First-principles data

DFT-r2SCAN gives TiCoCu intermetallic [No. 63] a unit cell volume (12 atoms) of 150.6 Å³.

PET-OMAD-S (machine-learned potential) gives the tin nitride SnN$_3$ [No. 166] a unit cell volume (hexagonal axes, Z = 6) of 257.5 Å³.

DFT-r2SCAN gives Ba2NiPdO6 [P-3m1] a unit cell volume of 140.8 Å³, a number of formula units Z of 1 and a volume per atom of 14.08 Å³.

DFT-r2SCAN predicts that the rubidium ruthenium oxide RbRu$_2$O$_6$ [No. 227] has a unit cell volume (Z = 8) of 1022 Å³.